Calculated properties

ZnBe2Se3 (Cc, no. 9), substitutional Gd impurity at the Zn site by r²SCAN with HSE06 band edges (remark: 4f levels left out) => (+/0) charge transition level above the VBM 2.81 eV, (+/0) charge transition level below the CBM 0.73 eV
Y4Zr3O12 (P-1, no. 2), antisite Y on the Zr sublattice, Wyckoff 2i, at 0.15 0.6 0.33 in direct coordinates by r²SCAN with HSE06 band edges => (0/-) charge transition level above the VBM 1.00 eV, (0/-) charge transition level below the CBM 4.83 eV
Sr3Ge2B6O16 (P-1), interstitial H by HSE => (+/-) charge transition level above the VBM 3.90 eV, (+/-) charge transition level below the CBM 2.71 eV
CuNiSbS3 (P2_12_12_1, no. 19), Cu-site vacancy by r²SCAN with HSE06 band edges => (0/-) charge transition level above the VBM 0.02 eV, (0/-) charge transition level below the CBM 1.40 eV
zinc-blende ZnTe, substitutional Al impurity at the Zn site by r²SCAN (remark: at or just beyond a band edge in HSE06) => (+/-) charge transition level above the VBM 1.94 eV
sillenite-type Bi12GeO20, substitutional N impurity at the O site, Wyckoff position 8c at (0.3, 0.3, 0.3) by HSE (remark: further charges may be stable) => (3+/2+) charge transition level above the VBM 1.28 eV, (3+/2+) charge transition level below the CBM 2.34 eV, (2+/-) charge transition level above the VBM 1.31 eV, (2+/-) charge transition level below the CBM 2.31 eV
BaMgTe2O7 (Ama2, no. 40), substitutional C impurity at the O site, Wyckoff position 4b at (0.25, 0.49, 0.96) by HSE => (4+/2+) charge transition level above the VBM 1.75 eV, (4+/2+) charge transition level below the CBM 2.07 eV, (2+/0) charge transition level above the VBM 2.18 eV, (2+/0) charge transition level below the CBM 1.63 eV
Cu2MgSnTe4 (I-42m, no. 121), substitutional Zn impurity at the Cu site by HSE => (+/0) charge transition level above the VBM 0.90 eV, (+/0) charge transition level below the CBM 0.03 eV
tetragonal scheelite bismuth vanadate, antisite Bi on the vanadium sublattice by r²SCAN with HSE06 band edges (remark: further charges may be stable) => (0/2-) charge transition level above the VBM 1.61 eV, (0/2-) charge transition level below the CBM 1.68 eV
wurtzite-derived Mg2SbN3, N-site vacancy, Wyckoff position 8b at (0.16, 0.17, 0.39) by HSE (remark: further charges may be stable) => (+/0) charge transition level above the VBM 2.66 eV, (+/0) charge transition level below the CBM 0.04 eV
β-Si3N4 (P63/m), Mg on Si's site next to interstitial O by HSE (remark: the host may rearrange around Mg_Si–O_i(-4); Mg_Si–O_i(-4) may not be converged; Mg_Si–O_i can rearrange into a lower defect) => (2-/4-) charge transition level above the VBM 3.49 eV, (2-/4-) charge transition level below the CBM 2.29 eV
SrCa2Se3 (P-3m1, no. 164), Se-site vacancy, Wyckoff position 1b at (0, 0, 0.5) by r²SCAN+rVV10 with HSE06 band edges (remark: further charges may be stable) => (2+/+) charge transition level above the VBM 1.37 eV, (2+/+) charge transition level below the CBM 1.60 eV, (+/0) charge transition level above the VBM 2.40 eV, (+/0) charge transition level below the CBM 0.56 eV
BaPt2P3 (P2_1/c, no. 14), substitutional S impurity at the P site, crystallographic site 4e, x/a = 0.07, y/b = 0.12, z/c = 0.57 by DD-RSH-CAM => (+/0) charge transition level above the VBM 0.48 eV, (+/0) charge transition level below the CBM 0.01 eV
RhSF (P3m1, no. 156), substitutional N impurity at the S site by r²SCAN+rVV10 with HSE06 band edges => (+/0) charge transition level above the VBM 0.63 eV, (+/0) charge transition level below the CBM 1.42 eV, (0/-) charge transition level above the VBM 1.59 eV, (0/-) charge transition level below the CBM 0.46 eV
24R-silicon carbide, substitutional Ni impurity at the Si site, 3a position with (x, y, z) = (0, 0, 0.71) by r²SCAN with HSE06 band edges => (2+/+) charge transition level above the VBM 0.24 eV, (2+/+) charge transition level below the CBM 2.37 eV, (+/0) charge transition level above the VBM 0.82 eV, (+/0) charge transition level below the CBM 1.79 eV, (0/-) charge transition level above the VBM 1.44 eV, (0/-) charge transition level below the CBM 1.17 eV
AgIn2SbTe2 (Cmc21), V on In's site by HSE => (0/-) charge transition level above the VBM 0.38 eV, (0/-) charge transition level below the CBM 0.09 eV
ordered Hg0.5Cd0.5S (Pna2_1, no. 33), S-site vacancy, 4a position with (x, y, z) = (0.08, 0.62, 0.63) by DD-RSH-CAM (remark: further charges may be stable) => (2+/0) charge transition level above the VBM 1.18 eV, (2+/0) charge transition level below the CBM 0.52 eV
CsSm(CO3)2 (C2/c, no. 15), Cs-site vacancy by r²SCAN with HSE06 band edges (remark: further charges may be stable; 4f levels left out) => (0/-) charge transition level above the VBM 1.51 eV, (0/-) charge transition level below the CBM 4.53 eV
Ba2VN3 (Cmce, no. 64), substitutional Ni impurity at the vanadium site by r²SCAN with HSE06 band edges => (2+/+) charge transition level above the VBM 0.43 eV, (2+/+) charge transition level below the CBM 1.97 eV, (+/0) charge transition level above the VBM 1.54 eV, (+/0) charge transition level below the CBM 0.86 eV, (0/2-) charge transition level above the VBM 1.69 eV
ordered Ge0.4375Si0.5625 (Pm, no. 6), substitutional Al impurity at the Ge site, 1a position with (x, y, z) = (0.63, 0, 0.63) by DD-RSH-CAM => (0/-) charge transition level above the VBM 0.02 eV, (0/-) charge transition level below the CBM 0.90 eV
ordered Mg0.75Hg0.25Te (P-43m, no. 215), Mg-site vacancy by HSE (remark: further charges may be stable) => (2+/0) charge transition level above the VBM 0.53 eV, (2+/0) charge transition level below the CBM 1.46 eV, (0/2-) charge transition level above the VBM 1.02 eV, (0/2-) charge transition level below the CBM 0.96 eV
BiMg2O2(PO4) (Pnma), V on Mg's site, site 4c at 0.41 0.25 0.8 by HSE => (3+/2+) charge transition level above the VBM 0.96 eV, (3+/2+) charge transition level below the CBM 4.12 eV, (2+/+) charge transition level above the VBM 1.76 eV, (2+/+) charge transition level below the CBM 3.32 eV, (+/0) charge transition level above the VBM 3.28 eV, (+/0) charge transition level below the CBM 1.80 eV
AgNiSbS3 (P2_12_12_1, no. 19), Sb-site vacancy by HSE => (+/-) charge transition level above the VBM 0.43 eV, (+/-) charge transition level below the CBM 1.29 eV
SrTe3O8 (P42/m), Cl on O's site, site 8k at 0.19 0.59 0.19 by r²SCAN with HSE06 band edges => (+/-) charge transition level above the VBM 2.58 eV, (+/-) charge transition level below the CBM 1.15 eV
Ba3InSe4Br (I4/mcm), Br on Se's site by HSE => (+/-) charge transition level above the VBM 2.44 eV, (+/-) charge transition level below the CBM 0.71 eV
InAl2As3 (Cc, no. 9), antisite As on the In sublattice by DD-RSH-CAM => (2+/+) charge transition level above the VBM 0.63 eV, (2+/+) charge transition level below the CBM 1.54 eV, (+/0) charge transition level above the VBM 1.03 eV, (+/0) charge transition level below the CBM 1.14 eV, (0/-) charge transition level above the VBM 2.08 eV, (0/-) charge transition level below the CBM 0.10 eV
m-hafnium oxide, complex formed by a substitutional Mg impurity at the Hf site and a substitutional N impurity at the O site by r²SCAN (remark: Mg_Hf–N_O(+3) has rearranged away from the named sites) => (3+/2+) charge transition level above the VBM 0.39 eV
LaAlO glass (atomic ratio La:Al:O = 20:20:60), substitutional C impurity at the O site, site-averaged by HSE (remark: this method failed its lab check; a learned potential made the glass) => (-/2-) charge transition level above the VBM 3.73 eV, (-/2-) charge transition level below the CBM 1.54 eV, (+/-) charge transition level above the VBM 3.56 eV, (+/-) charge transition level below the CBM 1.70 eV, (0/2-) charge transition level above the VBM 3.60 eV, (0/2-) charge transition level below the CBM 1.67 eV
Ag3AsS4 (Pmn21), Cl on S's site, site 4b at 0.23 0.66 0.58 by HSE (remark: further charges may be stable) => (+/-) charge transition level above the VBM 0.94 eV, (+/-) charge transition level below the CBM 0.63 eV
In(NO3)3 (Cc), F on O's site, site 4a at 0.04 0.33 0.81 by HSE => (+/0) charge transition level above the VBM 1.86 eV, (+/0) charge transition level below the CBM 3.44 eV, (0/-) charge transition level above the VBM 2.73 eV, (0/-) charge transition level below the CBM 2.57 eV
SiSe2 (I-42d), Si on Se's site by DD-RSH-CAM => (2+/+) charge transition level above the VBM 0.83 eV, (2+/+) charge transition level below the CBM 2.87 eV, (+/0) charge transition level above the VBM 1.09 eV, (+/0) charge transition level below the CBM 2.61 eV, (0/-) charge transition level above the VBM 2.17 eV, (0/-) charge transition level below the CBM 1.53 eV
ScSiSe3 (R-3, no. 148), Se-site vacancy by HSE (remark: further charges may be stable) => (2+/0) charge transition level above the VBM 1.03 eV, (2+/0) charge transition level below the CBM 1.00 eV